Computed values

r2SCAN predicts that a neutral vacant Ba site in Ba3Sc(CO3)F7 [Cmcm] (Wyckoff position 4c at (0, 0.09, 0.25), Ba-rich limit) has a formation enthalpy of 11.39 eV.
SG4 gives CaZnSe2 [R-3m] a lowest ω_opt(Γ) (< 0 if imaginary) of 88.97 1/cm.
r2SCAN gives the (001) surface of CsCuHfSe2S [Cmcm] a specific surface energy of 0.38 J/m2.
r2SCAN with HSE06 band edges predicts that a vacant N site in YWN3 [C2/c] (Wyckoff site 8f, x = 0.13, y = 0.24, z = 0.15) (remark: further charges may be stable) has a (+/2+) thermodynamic transition level above the valence band edge of 1.00 eV, a (+/2+) thermodynamic transition level below the conduction band edge of 2.37 eV, a (0/+) thermodynamic transition level above the valence band edge of 2.57 eV and a (0/+) thermodynamic transition level below the conduction band edge of 0.81 eV.
r2SCAN predicts that the (110) surface of CaTiGeO5 [C2/c] (ending in O over CaGeO) has a specific surface energy of 1.10 J/m2.
PET-OMat-S (machine-learned potential) gives InAl3P3As [Pmm2] an average lattice thermal conductivity at room temperature of 27.47 W/m·K and a lattice thermal conductivity (κ_xx + κ_yy + κ_zz)/3 at room temperature with one isotope per element of 27.53 W/m·K.
r2SCAN+SOC predicts that Nb4Pt [R-3m] has a V/N of 17.3 Å³ per atom.
r2SCAN predicts that SrGeSe2 [P21/c] (temperature: 300, grain: 20) has a c-axis lattice thermal conductivity at room temperature from the Boltzmann transport equation with r2SCAN of 1.03 W/m·K.
HSE06 predicts that KNaAl2Bi2Sb6 [Pmn21] has a calculated electronic band gap of 0.62 eV.
r2SCAN gives Ti5CoPd4 [Pmm2] a resistivity × MFP, worst axis of 18.7 ×10⁻¹⁶ Ω m².
r2SCAN predicts that Ag2In2SeSTe2 [R3m] (SL with (m, n) = (2, 2)) has a ΔE_f of -0.34 eV atom⁻¹.
r2SCAN gives ScCuPtSn [F-43m] a density ρ of 10.33 g/cm3, a ⟨d_NN⟩ of 2.804 Å, a lattice constant a of 6.476 Å and an average of the 12 shortest interatomic distances from the Cu site of 2.949 Å.